Calculated properties

Si on B's site in AgBO2 (space group Cc) was studied in r2SCAN with HSE06 band edges, where its zero-phonon line energy E_ZPL for capture of an electron by the defect with charge 0 equals 1.58 eV, its reorganisation energy λ for electron capture by a centre of charge 0 equals 1.02 eV, its average phonon energy ⟨ħω⟩ for electron trapping at a defect of charge 0 equals 48 meV and its classical barrier height Eb for radiationless electron capture at defect charge 0 equals 0.08 eV.
Zn on Sn's site in ZnSnF6 (space group R-3) was studied in r2SCAN with HSE06 band edges (remark: further charges may be stable), where its zero-phonon line energy E_ZPL for capture of an electron by the defect with charge -1 equals 1.92 eV, its reorganisation energy λ for electron capture by a centre of charge -1 equals 1.33 eV, its average phonon energy ⟨ħω⟩ for electron trapping at a defect of charge -1 equals 66 meV, its HR factor S, lower limit (e⁻ capture, charge state -1) equals 19.9 and its classical barrier height Eb for radiationless electron capture at defect charge -1 equals 0.07 eV.
O vacancy in CaHfSiO5 (space group C2/c) (site 4e at 0 0.09 0.25) was studied in r2SCAN with HSE06 band edges (remark: further charges may be stable), where its 0–0 transition energy for hole capture starting from charge state +1 equals 4.01 eV, its mean energy of the phonons coupled to hole capture by a centre of charge +1 equals 58 meV and its luminescence band maximum for radiative capture of a hole by the defect with charge +1 equals 2.64 eV.
A Hf dopant on an Y site (Hf_{Y}) in YAG (Al5O12Y3) (space group Ia-3d, cubic) was studied in HSE06 (remark: further charges may be stable), where its 0–0 transition energy for hole capture starting from charge state 0 equals 5.50 eV, its Franck–Condon shift for hole capture at charge 0 equals 0.94 eV, its mean energy of the phonons coupled to hole capture by a centre of charge 0 equals 74 meV, its lower bound on the HR factor for hole capture at charge 0 equals 12.7, its classical barrier for nonradiative hole capture in charge state 0 equals 5.56 eV and its luminescence band maximum for radiative capture of a hole by the defect with charge 0 equals 4.56 eV.
Within DD-RSH-CAM, interstitial Cu in bixbyite In2O3 (space group Ia-3) is found to have a 0–0 transition energy for hole capture starting from charge state +1 of 3.11 eV, a Franck–Condon shift for hole capture at charge +1 of 1.28 eV, a mean energy of the phonons coupled to hole capture by a centre of charge +1 of 54 meV, a lower bound on the HR factor for hole capture at charge +1 of 24.0, a classical barrier for nonradiative hole capture in charge state +1 of 0.65 eV and a luminescence band maximum for radiative capture of a hole by the defect with charge +1 of 1.83 eV.
A F dopant on an O site (F_{O}) in cubic O3Sc2 (space group Ia-3, cubic) was studied in DD-RSH-CAM, where its 0–0 transition energy for hole capture starting from charge state 0 equals 6.39 eV, its Franck–Condon shift for hole capture at charge 0 equals 1.31 eV, its mean energy of the phonons coupled to hole capture by a centre of charge 0 equals 63 meV, its lower bound on the HR factor for hole capture at charge 0 equals 20.8, its classical barrier for nonradiative hole capture in charge state 0 equals 4.94 eV and its luminescence band maximum for radiative capture of a hole by the defect with charge 0 equals 5.08 eV.
The Si vacancy (V_{Si}) in gamma-O7Si2Y2 (space group P21/c, monoclinic) was studied in r2SCAN with HSE06 band edges, where its zero-phonon line energy E_ZPL for capture of an electron by the defect with charge -3 equals 2.83 eV, its reorganisation energy λ for electron capture by a centre of charge -3 equals 1.52 eV, its average phonon energy ⟨ħω⟩ for electron trapping at a defect of charge -3 equals 62 meV, its HR factor S, lower limit (e⁻ capture, charge state -3) equals 24.4, its classical barrier height Eb for radiationless electron capture at defect charge -3 equals 0.28 eV and its luminescence peak if a centre of charge -3 captures an electron radiatively equals 1.30 eV.
Within r2SCAN with HSE06 band edges, a Mg dopant on an Er site (Mg_{Er}) in ErNaO2 (space group C2/c, monoclinic) (4e site (0, 0.31, 0.25)) (remark: further charges may be stable) is found to have a zero-phonon line energy E_ZPL for capture of an electron by the defect with charge 0 of 4.69 eV, a reorganisation energy λ for electron capture by a centre of charge 0 of 1.28 eV, an average phonon energy ⟨ħω⟩ for electron trapping at a defect of charge 0 of 46 meV, a HR factor S, lower limit (e⁻ capture, charge state 0) of 28.1, a classical barrier height Eb for radiationless electron capture at defect charge 0 of 2.28 eV and a luminescence peak if a centre of charge 0 captures an electron radiatively of 3.41 eV.
Antisite Se on the Bi sublattice (Se_{Bi}) in stibnite-type BiSbSe3 was studied in r2SCAN+rVV10 with HSE06 band edges, where its 0–0 transition energy for hole capture starting from charge state 0 equals 0.82 eV, its Franck–Condon shift for hole capture at charge 0 equals 0.53 eV, its mean energy of the phonons coupled to hole capture by a centre of charge 0 equals 9 meV, its lower bound on the HR factor for hole capture at charge 0 equals 60.0 and its classical barrier for nonradiative hole capture in charge state 0 equals 0.04 eV.
Within r2SCAN with HSE06 band edges, a S dopant on an O site (S_{O}) in O3SeZn (space group Pnma, orthorhombic) (crystallographic site 8d, x/a = 0.19, y/b = 0.08, z/c = 0.37) (remark: further charges may be stable) is found to have a zero-phonon line energy E_ZPL for capture of an electron by the defect with charge +2 of 3.57 eV, a reorganisation energy λ for electron capture by a centre of charge +2 of 2.38 eV, an average phonon energy ⟨ħω⟩ for electron trapping at a defect of charge +2 of 29 meV, a HR factor S, lower limit (e⁻ capture, charge state +2) of 83.0, a classical barrier height Eb for radiationless electron capture at defect charge +2 of 0.15 eV and a luminescence peak if a centre of charge +2 captures an electron radiatively of 1.20 eV.
Within r2SCAN with HSE06 band edges, the Cd vacancy (V_{Cd}) in rock-salt CdO is found to have a 0–0 transition energy for hole capture starting from charge state +1 of 0.48 eV and a classical barrier for nonradiative hole capture in charge state +1 of 0.00 eV.
A Mg dopant on an Y site (Mg_{Y}) in S3Y2 (space group Pnma, orthorhombic) (Wyckoff position 4c at (0.01, 0.25, 0.19)) was studied in r2SCAN with HSE06 band edges, where its zero-phonon line energy E_ZPL for capture of an electron by the defect with charge 0 equals 1.00 eV, its reorganisation energy λ for electron capture by a centre of charge 0 equals 0.64 eV, its average phonon energy ⟨ħω⟩ for electron trapping at a defect of charge 0 equals 28 meV, its HR factor S, lower limit (e⁻ capture, charge state 0) equals 22.7 and its classical barrier height Eb for radiationless electron capture at defect charge 0 equals 0.05 eV.
Within r2SCAN with HSE06 band edges, B vacancy in Ba7Zr(BO3)6 (space group R-3) is found to have a zero-phonon line energy E_ZPL for capture of an electron by the defect with charge -2 of 3.03 eV, a reorganisation energy λ for electron capture by a centre of charge -2 of 1.20 eV, an average phonon energy ⟨ħω⟩ for electron trapping at a defect of charge -2 of 37 meV, a HR factor S, lower limit (e⁻ capture, charge state -2) of 32.4, a classical barrier height Eb for radiationless electron capture at defect charge -2 of 0.70 eV and a luminescence peak if a centre of charge -2 captures an electron radiatively of 1.83 eV.
Within r2SCAN+rVV10 with HSE06 band edges, a Cu interstitial defect (Cu_{i}) in α-MoO3 (space group Pnma, orthorhombic) (remark: further charges may be stable) is found to have a 0–0 transition energy for hole capture starting from charge state +1 of 1.85 eV, a Franck–Condon shift for hole capture at charge +1 of 0.85 eV, a mean energy of the phonons coupled to hole capture by a centre of charge +1 of 60 meV, a classical barrier for nonradiative hole capture in charge state +1 of 0.30 eV, a luminescence band maximum for radiative capture of a hole by the defect with charge +1 of 1.01 eV and an emission bandwidth at 300 K for hole capture by a center of charge +1 of 0.59 eV.
Within r2SCAN with HSE06 band edges, a vanadium dopant on a Tb site in FSTb (space group P4/nmm, tetragonal) is found to have a 0–0 transition energy for hole capture starting from charge state -1 of 1.42 eV.
Within r2SCAN with HSE06 band edges, a native S interstitial (S_{i}) in Ag2S3Te (space group Cc, monoclinic) is found to have a zero-phonon line energy E_ZPL for capture of an electron by the defect with charge +1 of 1.50 eV, a reorganisation energy λ for electron capture by a centre of charge +1 of 0.19 eV, an average phonon energy ⟨ħω⟩ for electron trapping at a defect of charge +1 of 27 meV, a classical barrier height Eb for radiationless electron capture at defect charge +1 of 2.26 eV, a luminescence peak if a centre of charge +1 captures an electron radiatively of 1.31 eV and an emission bandwidth at 300 K for electron capture by a center of charge +1 of 0.24 eV.
Within r2SCAN+rVV10 with HSE06 band edges, a Ru dopant on a Cd site (Ru_{Cd}) in zinc-blende CdTe is found to have a zero-phonon line energy E_ZPL for capture of an electron by the defect with charge +1 of 0.88 eV, a reorganisation energy λ for electron capture by a centre of charge +1 of 0.22 eV, an average phonon energy ⟨ħω⟩ for electron trapping at a defect of charge +1 of 14 meV, a HR factor S, lower limit (e⁻ capture, charge state +1) of 15.2, a classical barrier height Eb for radiationless electron capture at defect charge +1 of 0.50 eV and a luminescence peak if a centre of charge +1 captures an electron radiatively of 0.66 eV.
Sb vacancy in Ca2ScSbO6 (space group P21/c) was studied in r2SCAN with HSE06 band edges (remark: further charges may be stable), where its zero-phonon line energy E_ZPL for capture of an electron by the defect with charge -1 equals 3.18 eV, its reorganisation energy λ for electron capture by a centre of charge -1 equals 3.08 eV, its average phonon energy ⟨ħω⟩ for electron trapping at a defect of charge -1 equals 47 meV, its HR factor S, lower limit (e⁻ capture, charge state -1) equals 66.1 and its classical barrier height Eb for radiationless electron capture at defect charge -1 equals 0.00 eV.
Within r2SCAN with HSE06 band edges, a F dopant on an O site (F_{O}) in AsNbO5 (space group P4/n, tetragonal) (Wyckoff position 2c at (0.25, 0.25, 0.73)) (remark: further charges may be stable) is found to have a 0–0 transition energy for hole capture starting from charge state 0 of 4.02 eV, a Franck–Condon shift for hole capture at charge 0 of 0.69 eV, a mean energy of the phonons coupled to hole capture by a centre of charge 0 of 93 meV, a lower bound on the HR factor for hole capture at charge 0 of 7.4, a classical barrier for nonradiative hole capture in charge state 0 of 4.01 eV and a luminescence band maximum for radiative capture of a hole by the defect with charge 0 of 3.33 eV.
A Mg dopant on a Na site (Mg_{Na}) in KLaNaNbO5 (space group P4/nmm, tetragonal) was studied in r2SCAN with HSE06 band edges (remark: further charges may be stable), where its 0–0 transition energy for hole capture starting from charge state 0 equals 4.02 eV, its Franck–Condon shift for hole capture at charge 0 equals 1.12 eV, its mean energy of the phonons coupled to hole capture by a centre of charge 0 equals 70 meV, its lower bound on the HR factor for hole capture at charge 0 equals 16.0, its classical barrier for nonradiative hole capture in charge state 0 equals 1.88 eV and its luminescence band maximum for radiative capture of a hole by the defect with charge 0 equals 2.90 eV.
The O vacancy (V_{O}) in kyanite (Al2O5Si) (space group P-1, triclinic) (2i site at (0.44, 0.72, 0.94)) was studied in r2SCAN with HSE06 band edges (remark: further charges may be stable), where its zero-phonon line energy E_ZPL for capture of an electron by the defect with charge +1 equals 4.40 eV, its reorganisation energy λ for electron capture by a centre of charge +1 equals 1.87 eV, its average phonon energy ⟨ħω⟩ for electron trapping at a defect of charge +1 equals 75 meV, its HR factor S, lower limit (e⁻ capture, charge state +1) equals 24.8 and its luminescence peak if a centre of charge +1 captures an electron radiatively equals 2.53 eV.
Within r2SCAN with HSE06 band edges, a Mo dopant on an As site (Mo_{As}) in As2O6Sr (space group P-31m, trigonal) is found to have a 0–0 transition energy for hole capture starting from charge state 0 of 3.00 eV, a Franck–Condon shift for hole capture at charge 0 of 0.96 eV, a mean energy of the phonons coupled to hole capture by a centre of charge 0 of 77 meV, a lower bound on the HR factor for hole capture at charge 0 of 12.5 and a luminescence band maximum for radiative capture of a hole by the defect with charge 0 of 2.04 eV.
A C dopant on an O site (C_{O}) in delafossite CuO2Y (space group R-3m, rhombohedral) was studied in r2SCAN with HSE06 band edges, where its 0–0 transition energy for hole capture starting from charge state -1 equals 2.19 eV, its Franck–Condon shift for hole capture at charge -1 equals 0.51 eV, its mean energy of the phonons coupled to hole capture by a centre of charge -1 equals 50 meV, its lower bound on the HR factor for hole capture at charge -1 equals 10.1, its classical barrier for nonradiative hole capture in charge state -1 equals 1.39 eV and its luminescence band maximum for radiative capture of a hole by the defect with charge -1 equals 1.68 eV.
Within r2SCAN with HSE06 band edges, antisite Y on the Hf sublattice (Y_{Hf}) in Hf3O12Y4 (space group P-1, triclinic) (2i site at (0.11, 0.14, 0.91)) is found to have a zero-phonon line energy E_ZPL for capture of an electron by the defect with charge 0 of 4.98 eV, a reorganisation energy λ for electron capture by a centre of charge 0 of 1.39 eV, an average phonon energy ⟨ħω⟩ for electron trapping at a defect of charge 0 of 56 meV, a HR factor S, lower limit (e⁻ capture, charge state 0) of 24.6, a classical barrier height Eb for radiationless electron capture at defect charge 0 of 2.33 eV and a luminescence peak if a centre of charge 0 captures an electron radiatively of 3.59 eV.